Computed values

compound & space group & system & method & remark & result \\
\hline
MnSnPAs & I212121 & - & HSE06 & not the ground state; doubtful: the result may owe much to the strain of another method's geometry & net magnetic moment 1.18 μB/atom \\
CdSb2I2 & R-3m & - & r2SCAN+D4 & - & formation energy -0.39 eV/atom \\
P$\bar{3}$m1 Sb$_2$Te(0001) contact on R$\bar{3}$m KLuS$_2$(10$\bar{1}$1) & - & - & r2SCAN+rVV10 with HSE06 band edges & this method failed a lab check: a barrier's change between two metals on one substrate & electron barrier 1.72 eV; hole barrier 1.56 eV \\
Sc2AlNbO7 & C2/m & C2/m order with 100% unlike pairs & GGA-PBEsol & doubtful & hole mass (harmonic mean over directions) 4.064 m_e \\
Sc$_2$Co$_2$Ru$_2$SnSb & P4mm & double counting: fixed, bands: r2scan, kelvin: 600 & r2SCAN+DMFT at 600 K with a fixed double counting, paramagnetic & - & paramagnet's gap by DMFT 0.0 eV; paramagnet's largest lasting local moment along one axis by DMFT 0.39 μB; largest instantaneous local moment along one axis by DMFT 1.40 μB \\
shandite-type Pd$_3$Pb$_2$Se$_2$ & - & - & r²SCAN & - & electrons per atom (filled shells, Se 4p) 4.4; band centre from the Fermi level (filled shells, Se 4p) -3.50 eV \\
tetragonal ruthenium sesquisilicide & - & - & r²SCAN & - & formation energy -0.60 eV/atom \\
CaMgAu$_5$ & I$\bar{4}$m2 & - & PBEsol with spin–orbit coupling & - & superconducting temperature at other mu star (0.10) 0.00 K; superconducting temperature at other mu star (0.16) 0.00 K \\
anti-Ruddlesden-Popper Sr$_4$Sb$_2$O & - & - & r2SCAN+rVV10 & has imaginary modes & most imaginary phonon frequency -32 cm-1; highest phonon frequency 405 cm-1; highest longitudinal phonon frequency at gamma 348 cm-1 \\
Al3Sc(111) on TiAl-ended Ti3AlC(001) (antiperovskite structure) & - & - & r2SCAN+rVV10 & this method failed its lab check & work of separation 2.52 J/m²; work of adhesion (at most twice the metal's surface energy) 2.52 J/m²; contact angle 47 degrees \\
barium hexagallate & P6$_3$mc & - & r²SCAN & - & largest longitudinal e 0.91 C/m²; largest longitudinal d 3.9 pC/N; largest shear d 3.6 pC/N; size of hydrostatic d 2.6 pC/N; largest longitudinal g 28.0 mV m/N; largest thickness coupling k2 2.2 % \\
SrCaSn$_2$O$_6$ & Pmc2$_1$ & - & HSE06 & - & calculated band gap 3.82 eV \\
Y$_5$Sb$_2$Te$_2$ & Cmce & - & r2SCAN+rVV10 & - & nearest neighbours (Y–Te) 3.05 Å; nearest neighbours (Y–Sb) 3.06 Å \\
Ga$_5$N$_2$PAs$_2$ & R3m & -2.4% (0001) biaxial strain & GGA-PBEsol & - & density of states within about 0.2 eV of the Fermi level 0.052 states/eV per atom; energy relative to the unstrained cell 12.45 meV/atom; mean in-plane stress, positive in tension -4.953 GPa \\
FeCuSb & P4/nmm & (101) facet, terminated by Cu over Fe & r²SCAN & - & surface energy 1.21 J/m2 \\
Mg$_3$Ga$_2$Te$_4$O$_{18}$ & P321 & - & r²SCAN & - & density 5.71 g/cm³; energy above competing phases 40 meV/atom; cohesive energy 4.33 eV/atom \\